First-principles data

According to the RPA on the volume (on r²SCAN's orbitals), SrLa4H10 [R-3m, rhombohedral] has a RPA atomic volume of 15.08 Å3/atom.